Calculated properties

When tetragonal PtHg₂ (P4/mmm, No. 123) is calculated with r²SCAN0, the unit cell volume is 65.79 Å³ and the number of atoms in the cell is 3. When monoclinic La₂PdS₃ (C2/c, No. 15) is calculated with r²SCAN+rVV10, the unit-cell volume (24 atoms) is 602.9 Å³ and the volume per atom is 25.12 Å³. When monoclinic K₄LiCuAsSb (Cm, No. 8) is calculated with PET-OMat-S (machine-learned potential), the unit cell volume (16 atoms) is 513.9 Å³. We ran r2SCAN on tetragonal Zr₂Cu₂GeSiSb₂ (P4̄m2, No. 115) and found that its conventional cell volume is 148.4 Å³, its number of formula units Z is 1 and its volume per atom is 18.54 Å³. When Co3ZnSi5 (P3m1) is calculated with SevenNet-0 (machine-learned potential), the volume of the conventional unit cell (Z = 1) is 118.0 Å³. When trigonal Ba₃Sc₂ZrS₉ (P3̄m1, No. 164) is calculated with PBEsol, the volume of the conventional unit cell is 363.6 Å³, the number of atoms in the cell is 15 and the volume per atom is 24.24 Å³. We ran r2SCAN on orthorhombic CdGeAs₂ (Aem2, No. 39) and found that its unit cell volume (Z = 8) is 816.5 Å³. We ran PBEsol on hexagonal KHBr₂ (P6₃/mmc, No. 194) and found that its cell volume V (8 atoms) is 286.6 Å³. When orthorhombic BaNiO₂ (Cmcm, No. 63) is calculated with r²SCAN+U, the volume of the unit cell is 251.2 Å³, the number of atoms in the cell is 16 and the volume per atom is 15.70 Å³. When Ni2CoSe4 (C2/m) is calculated with r2SCAN, the unit cell volume is 234.9 Å³ and the number of atoms in the cell is 14. When cubic BaSrTi₂O₆ (Fm3̄m, No. 225) is calculated with LDA, the cell volume V is 475.4 Å³ and the number of atoms in the cell is 40. We ran PBE on Lu4Ta2O11 (C2) and found that its unit cell volume (34 atoms) is 416.2 Å³. We ran PBEsol on hexagonal MnPd₅ (P6̄2m, No. 189) (remark: not the ground state) and found that its unit-cell volume (6 atoms) is 86.84 Å³. We ran PBEsol on tetragonal Pb₃SnTi₂O₉ (P4mm, No. 99) and found that its cell volume V is 192.8 Å³ and its number of formula units Z is 1. We ran PBE on trigonal ZrV₂N₃ (P3̄m1, No. 164) and found that its unit cell volume (6 atoms) is 59.21 Å³. We ran r²SCAN+rVV10 on Fr2BrCl7 (I4/mmm) and found that its volume of the unit cell is 644.0 Å³ and its number of atoms in the cell is 20.